Calculated properties

With r2SCAN+rVV10, we obtain for Fm-3m Ag(110) on Cmc21 BaMgF4(010) (remark: this method failed a lab check: work of separation) a work of separation of 0.506 J/m².
With r2SCAN+rVV10, we obtain for cubic GeTe(110) on a rhombohedral AlF3(10-14) substrate a work of separation of 0.32 J/m², a shortest distance across of 2.57 Å and an interface dipole of -1.66 eV.
With r2SCAN+rVV10, we obtain for Im-3m Nb(110) on P6422 TaSi2(10-10) a work of separation of 4.68 J/m², a shortest distance across of 2.50 Å and a contact potential of 0.171 eV.
With r2SCAN+rVV10, we obtain for orthorhombic InBr(010) on a tetragonal AlInAs2(100) [zincblende (110)] substrate a work of separation of 0.40 J/m², a shortest distance across of 2.72 Å and an interface dipole of -0.63 eV.
Calculations on cubic RuAl(110) on a fcc Au(111) substrate with r2SCAN+rVV10 yield a work of separation of 3.06 J/m², a shortest distance across of 2.53 Å and a contact potential of -0.433 eV.
Calculations on P42/n Hf3Ge(100) on P2/c Lu2WO6(100) with r2SCAN+rVV10 (remark: this method failed a lab check: work of separation) yield a work of separation of 3.20 J/m².
With r2SCAN+rVV10, we obtain for Pnma Pt3Ge2(100) on R-3m BaGeF6(10-10) (remark: this method failed a lab check: work of separation) a work of separation of 0.40 J/m².
With r2SCAN+rVV10, we obtain for hexagonal BaNiO3(11-20) on a cubic CsF(100) substrate a work of separation of 0.727 J/m², a shortest distance across of 2.62 Å and an interface dipole of 1.96 eV.
Calculations on cubic Co2MnSi(110) on a palmierite-type Ba3V2O8(01-12) substrate with r2SCAN+rVV10 (remark: this method failed a lab check: work of separation) yield a work of separation of 0.81 J/m².
With r2SCAN+rVV10, we obtain for F-43m GaN(110) on I4/mmm Rb2CaH4(001), fit 2 a work of separation of 1.01 J/m², a shortest distance across of 1.76 Å and an interface dipole of 3.61 eV.
Calculations on hexagonal PtSb(10-10) on an antiperovskite Ti3InN(100) substrate with r2SCAN+rVV10 yield a work of separation of 1.97 J/m², a shortest distance across of 2.55 Å and a contact potential of 1.01 eV.
Calculations on marcasite-type CuSe2(010) on a monoclinic BiS2(110) substrate with r2SCAN+rVV10 (remark: this method failed a lab check: work of separation) yield a work of separation of 0.35 J/m².
With r2SCAN+rVV10, we obtain for Fm-3m TaN(100) on Pmc21 AlGaN2(010) [wurtzite (10-10)] (remark: this method failed a lab check: work of separation) a work of separation of 2.40 J/m².
With r2SCAN+rVV10, we obtain for bcc Li(111) on a hexagonal Nb4AlC3(0001) substrate a work of separation of 2.17 J/m², a shortest distance across of 2.67 Å and a contact potential of -1.38 eV.
Calculations on trigonal BaMg2Sb2(0001) on a cubic BeS(110) substrate with r2SCAN+rVV10 yield a work of separation of 0.33 J/m², a shortest distance across of 2.59 Å and an interface dipole of 0.08 eV.
Calculations on pyrite CoS2(100) on an orthorhombic CuTe(001) substrate with r2SCAN+rVV10 yield a work of separation of 0.30 J/m², a shortest distance across of 3.44 Å and a contact potential of 0.04 eV.